Simulation summary

Sc3SbTe2 (Immm) | r²SCAN+rVV10 | density 5.62 g/cc | formation energy with respect to competing phases 44 meV atom⁻¹ | cohesive energy 4.68 eV/atom | density of states at the Fermi level 0.62 per eV per atom
hexagonal H1 Hf1 In1 (P-6m2) | DFT-r2SCAN | ρλ along the worst axis 17.5 ×10⁻¹⁶ Ω m²
orthorhombic In1 S3 Sc1 (Cmc21), neutral indium vacancy (VIn) | r²SCAN+rVV10 | net moment change per monovacancy (ΔM_vac) 1 μB
Na2HgO2(001)/ε-GaSe(0001) stack | r²SCAN+rVV10 | ideal work of separation 0.261 J/m^2 | minimum interfacial distance 3.04 angstrom | interface dipole -0.357 eV
tetragonal Mg14 Mn1 O16 V1 (P4/mmm) | r²SCAN+U and HSE06 | ωLO,max 707 cm-1
LaMn3Sc4O12 (Im-3) | r²SCAN+U | formation energy relative to the convex hull 52 meV atom⁻¹ | density 4.89 g/cc
RaBe(PO4)F (Cc) | DFT-r2SCAN | hole effective mass at 11 degrees from the crystallographic a direction 6.7 m₀ | effective mass of holes in the b direction 9.7 m₀ | effective mass of holes at 11° to the ab-plane normal 15 m₀
PuMnGe (P63/mmc) | DFT-r2SCAN | average Bader volume per Pu atom 20.9 Å³ | average Bader volume per Mn atom 15.1 Å³ | average Bader volume per Ge atom 22.6 Å³
rhombohedral As | r²SCAN+SOC (remark: The undoped crystal's own electrons and holes change the coefficient by 10 μV/K or more up to 10²⁰ per cm³ at 300 K, up to 10²¹ at 600 K and up to 10²¹ at 900 K, and the second set's often at heavier doping and lower temperature too. Those values hang on the overlap, and on giving electrons and holes the same relaxation time. r2SCAN can close a real gap. HSE06 gives these bands no gap) | Seebeck coefficient S of the undoped material at 300 K 12 uV/K | Seebeck coefficient S of the undoped material at 600 K 18 uV/K | Seebeck coefficient S of the undoped material at 900 K 17 uV/K
CrRu2Ir (P4/mmm) | DFT-r2SCAN | NN Cr–Ir separation 2.67 angstrom | shortest Ru–Ru bond length 2.67 angstrom
orthorhombic Ba1 N2 O2 Si2 (Pbcn), holes | HSE06+SOC | largest ratio of power factor to scattering time at 300 K 4.8 ×10¹⁰ W/(m K² s) | largest ratio of power factor to scattering time at 600 K 13 ×10¹⁰ W/(m K² s) | largest ratio of power factor to scattering time at 900 K 20 ×10¹⁰ W/(m K² s)
tetragonal ordered Ba0.5Sr0.5CuSeF (P4mm) | DFT-r2SCAN | maximum e33 over all directions 0.10 C m⁻² | maximum longitudinal piezoelectric strain constant 2.1 pC/N | max. shear d coefficient 4.5 pC/N | hydrostatic charge coefficient dh (absolute value) 1.5 pC/N | largest longitudinal piezoelectric voltage constant 18.4 mV m/N | maximum thickness-mode electromechanical coupling coefficient k_t² 0.1 %
orthorhombic C1 Nb3 P1 (Cmcm) | DFT-r2SCAN | ε2^inter(3 eV) 16 | ε2^inter(5 eV) 11
tetragonal Fe1 Ga2 Mg1 Pd4 (P4/mmm) | DFT-r2SCAN | formation energy per atom -0.54 eV/atom
tetragonal LaC2 | DFT-r2SCAN | real part of the dielectric function at 633 nm -4.4 | optical dielectric constant (imaginary part, 633 nm) 0.81
InPO4(010) grown on MgCN2(01-12) | r²SCAN+rVV10 with HSE06 band edges | VBO (InPO4 − MgCN2) -1.75 eV | CBO (InPO4 − MgCN2) -2.25 eV
rhombohedral Be1 Cd4 S1 Te4 (R3m) | DFT-PBEsol | formation energy per atom -0.36 eV/atom
monoclinic N2 Pt1 Se2 (C2/m) | r²SCAN+rVV10 | CB effective mass mn* within the layers 0.44 m₀ | electron density-of-states effective mass 4.3 m₀ | effective density of states in the conduction band at 300 K 2.2e+20 per cm³ | energy separation to the next conduction band 0.50 eV | hole effective mass 4.4 m₀ | in-plane mh* 3.0 m₀
antiperovskite Ca3PbO (Pm-3m) | DFT-HSE06 | maximum zone-centre vibrational frequency of the computational cell 336.8 cm-1
triclinic F6 H1 Tc1 (P-1) | r²SCAN+rVV10 shifted to the HSE06 gap | index of refraction at 589 nm along a principal axis tilted 34° from a 1.57 | refractive index at 589 nm for light polarized at 41° to b 1.84 | principal refractive index at 589 nm (axis inclined 39° to c) 1.86
monoclinic Ga1 Pd8 Si2 (C2/m) | DFT-r2SCAN | density of states at the Fermi level 0.37 per eV per atom
LaAuTe2 (P-421m), no spin | DFT-r2SCAN | atomic volume 32.5 Å³ per atom
hexagonal C1 Ga1 Ta1 V1 (P-6m2) | DFT-r2SCAN | Ta 5d projected DOS at the Fermi level (states/eV per Ta atom) 0.37 | V 3d projected DOS at the Fermi level (states/eV per V atom) 0.90 | Ga 4s projected DOS at the Fermi level (states/eV per Ga atom) 0.006 | Ga 4p projected DOS at the Fermi level (states/eV per Ga atom) 0.12 | C 2p projected DOS at the Fermi level (states/eV per C atom) 0.049
cubic Al1 Co1 Mg1 Ni1 (F-43m) | DFT-r2SCAN | average QTAIM charge of Mg 1.59 e | average QTAIM charge of Co -1.43 e | average QTAIM charge of Ni -1.62 e | average QTAIM charge of Al 1.46 e
monoclinic Si2 Sr3 Zn1 (P21/c) | DFT-r2SCAN | formation energy relative to the convex hull 80 meV atom⁻¹ | cohesive energy 3.11 eV/atom | density 3.23 g/cc
CuInTiSe2S (Cmcm) | DFT-r2SCAN | ε2^inter(3 eV) 9.1 | ε2^inter(5 eV) 8.2
TiN(100)/SrCN2(01-12) stack | r²SCAN+rVV10 | minimum interfacial distance 2.22 angstrom | interface dipole 0.95 eV
rhombohedral Al1 In1 O3 (R3c), -1.5% biaxial strain in the (0001) plane | DFT-r2SCAN | static relative permittivity 12.0
InB3Sb2As2 (Amm2) | SevenNet-0 (machine-learned potential) | softest optical mode frequency at q = 0 (negative if unstable) 25.69 cm-1
KBOF2 (P21/c), Be on B's site, site 4e at 0.08 0.15 0.18 | r²SCAN with HSE06 band edges | emission bandwidth at 300 K for electron capture by a center of charge 0 1.06 eV
monoclinic Nb1 O6 Sr2 Yb1 (P21/c), at 300 K | DFT-r2SCAN | lattice thermal conductivity κL 3.1 W/m-K | κL (isotopically pure) 3.1 W/m-K | lattice thermal conductivity at a grain size of 100 nm 2.3 W/m-K | lattice thermal diffusivity (D_lat) 1.2 mm²/s | isochoric heat capacity per unit volume 2.47 MJ/(m³ K) | specific-heat-weighted anharmonic phonon linewidth in percent of frequency 3.3
alpha-Tl2TeO3 (Pban) | r²SCAN+rVV10 shifted to the HSE06 gap | long-wavelength index of refraction 2.35 | clamped-ion dielectric permittivity ε(∞) 5.51 | optical constant n at 589 nm 2.50 | birefringence in the long-wavelength limit 0.034 | birefringence Δn at 589 nm 0.033 | threshold energy for direct absorption of 1 per micrometer 2.74 eV